DFT results

* SnO2 in P6222, no. 180: rigid-ion Morse (force field) unit cell volume 216.3 Å³, number of atoms in the cell 9, volume per atom 24.03 Å³
* LaYBiTe in R3m, no. 160: DFT-r2SCAN unit cell volume (hexagonal axes) 395.7 Å³, number of atoms in the cell 12
* RbAgNi2F6 in Fm-3m, no. 225: r2SCAN+U conventional cell volume (40 atoms) 518.8 Å³, volume per atom 12.97 Å³
* NaHS in P21/m: SevenNet-l3i5 (machine-learned potential) cell volume V (Z = 2) 104.7 Å³, volume per atom 17.45 Å³
* Sc3C in R-3m: DFT-PBEsol unit cell volume (hexagonal axes) 228.9 Å³, number of formula units Z 3, volume per atom 19.08 Å³
* LaYCu2O4 in P-3m1, no. 164: DFT-PBEsol volume of the unit cell 131.4 Å³, number of atoms in the cell 8
* KC4N3 in R-3c: DFT-r2SCAN volume of the conventional unit cell (hexagonal axes) 794.4 Å³, number of formula units Z 6, volume per atom 16.55 Å³
* TiWB2 in Amm2: DFT-r2SCAN unit cell volume (Z = 2) 81.84 Å³, volume per atom 10.23 Å³
* K2NaReH6 in Fm-3m, no. 225: r2SCAN+rVV10 unit cell volume 540.4 Å³, number of formula units Z 4
* MnFeAsO6 in P-421m, no. 113: DFT-r2SCAN volume of the unit cell (18 atoms) 171.4 Å³
* Rb7AsS2 in Cmcm, no. 63: HSE06+D3 cell volume V (40 atoms) 1415 Å³
* PbSb2O6 in P-31m: PET-OMat-S (machine-learned potential) volume of the conventional unit cell 137.5 Å³, number of atoms in the cell 9
* FrLi3S2 in P-3m1: PET-MAD-S 1.6 (machine-learned potential) volume of the conventional unit cell (6 atoms) 200.5 Å³
* Cs2Pa2USe6 in C2/m, no. 12: r2SCAN+rVV10 cell volume (Z = 2) 790.2 Å³, volume per atom 35.92 Å³
* TaCoB2 in Pnma: DFT-PBEsol unit cell volume 149.1 Å³, number of atoms in the cell 16
* Ac2NiMnO6 in R-3: DFT-r2SCAN unit cell volume (hexagonal axes) 361.5 Å³, number of formula units Z 3
* NbTiSi4 in Amm2, no. 38: PET-OMat-S (machine-learned potential) cell volume V 176.7 Å³, number of formula units Z 2, volume per atom 14.72 Å³
* Mg6S2Se3Te in P3m1: DFT-PBEsol volume of the conventional unit cell (Z = 1) 311.5 Å³, volume per atom 25.96 Å³
* PtAu in P63/mmc: PET-OMAD-S (machine-learned potential) cell volume 63.79 Å³, number of formula units Z 2
* MgPb5Se2Te4 in P3m1, no. 156: PET-OMat-S (machine-learned potential) cell volume 477.2 Å³, number of formula units Z 1
* Zn6HgS6Se in R3m: r2SCAN+rVV10 unit cell volume (hexagonal axes, Z = 3) 864.3 Å³
* Y5ZrAs6 in C2/m, no. 12: DFT-r2SCAN unit cell volume 570.5 Å³, number of formula units Z 2
* SrPbCl4 in P4/nmm, no. 129: r2SCAN+D3(BJ) cell volume V 325.1 Å³, number of formula units Z 2
* BiTaOF6 in Pnma, no. 62: DFT-r2SCAN unit cell volume (Z = 4) 510.8 Å³, volume per atom 14.19 Å³